According to DFT (r2SCAN), tetragonal Mg3BN3 (magnesium boron nitride) (P4/mmm, tetragonal) (remark: By 300 K the gap moves by over half of itself, which is too much for a theory of second order) has an average electronic dielectric constant of 4.70, an average total dielectric constant (electronic + ionic) of 13.4, an average polar optical phonon (POP) energy of 67 meV and an average phonon energy ⟨ħω⟩ of 58 meV.